First-principles data

TiPd₉Sn₂ (space group P4/mmm) was studied in r²SCAN, where its worst-axis resistivity scaling figure of merit ρ0 × λ equals 39.9 ×10⁻¹⁶ Ω m².

Sc₅Ni₂Ag (space group I4/mcm) was studied in r²SCAN, where its EFG Vzz (Ni) equals -3.77 ×10²¹ V/m², its quadrupole asymmetry parameter for nickel equals 0.36, its absolute value of eQV_zz/h at the nickel nucleus equals 14.8 MHz, its highest Ni NQR frequency equals 7.54 MHz, its EFG Vzz (Ag) equals 2.18 ×10²¹ V/m² and its quadrupole asymmetry parameter for silver equals 0.00.

Within r²SCAN, RbKCO3 (space group C2/c) is found to have a first-order pressure coefficient of the electronic gap of 178 meV/GPa, a computed slope of Eg versus the natural logarithm of volume of -5.83 eV, a computed rate of change of the minimum vertical gap with the natural logarithm of volume of -5.83 eV and a bulk modulus B of 32.7 GPa.

Within GGA-PBEsol, Hf₃Sn₅C₄S₂O₂ (space group Pm) is found to have a formation energy per atom of -0.44 eV atom⁻¹.